Calculated properties

## PrScB2O6 [R-3]
HSE06 results
remark: 4f levels left out
calculated E_g (direct): 6.42 eV

## chalcopyrite LiInTe2 [I-42d]
HSE06 results
calculated E_g (direct): 2.32 eV
calculated SOC-corrected band gap: 2.02 eV
calculated direct gap E_g,dir with spin-orbit coupling included: 2.02 eV
lab value: band gap 1.5 eV (tetragonal, direct)

## BaSnP2O8 [C2/m]
GW (G0W0@r²SCAN) results
calculated E_g (direct): 7.49 eV
quasiparticle renormalization factor Z at the VBM: 0.80
quasiparticle weight at the conduction band minimum: 0.85
calculated SOC-corrected band gap: 7.36 eV
calculated direct gap E_g,dir with spin-orbit coupling included: 7.49 eV
lab value: optical gap 3.65 eV (UV absorption edge, UV-Vis absorption)

## ordered Na1.5Li0.5PbO3 [C2/m]
HSE06 results
calculated E_g (direct): 2.82 eV
calculated SOC-corrected band gap: 2.73 eV
calculated direct gap E_g,dir with spin-orbit coupling included: 2.82 eV

## PtNiGeO5 [Pnnm]
r²SCAN+U results
calculated E_g (direct): 1.47 eV

## Na2Be4(B2O5)(BO3)2 [P1]
LAK results
calculated E_g (direct): 5.53 eV

## ordered Cs0.5K0.5FeBr4 [P-1]
HSE06 results
calculated E_g (direct): 3.04 eV

## VBaNa2Se4 [I-42m]
HSE06 results
calculated E_g (direct): 1.57 eV

## AlAsTe [P213]
HSE06 results
calculated E_g (direct): 1.69 eV
calculated SOC-corrected band gap: 0.87 eV
calculated direct gap E_g,dir with spin-orbit coupling included: 1.65 eV

## Fe2F5·2H2O [C2/c]
HSE06 results
calculated E_g (direct): 1.45 eV

## C9H7NO4Zn [C2/c]
HSE06 results
calculated E_g (direct): 4.76 eV
calculated SOC-corrected band gap: 4.69 eV

## C10H8CdCl2N2 [C2/c]
HSE06 results
calculated E_g (direct): 3.83 eV
calculated SOC-corrected band gap: 3.74 eV

## Bi3SbS6 [P2_1/m]
HSE06 results
calculated E_g (direct): 1.89 eV
calculated SOC-corrected band gap: 1.47 eV

## YInN2 [P3m1]
r2SCAN results
calculated E_g (direct): 1.32 eV

## ThTl2Cl6 [P2_1/c]
HSE06 results
calculated E_g (direct): 5.27 eV
calculated SOC-corrected band gap: 4.90 eV
calculated direct gap E_g,dir with spin-orbit coupling included: 4.96 eV

## ulexite (NaCaB5O6(OH)6·5H2O)
HSE06+D3 results
calculated E_g (direct): 7.17 eV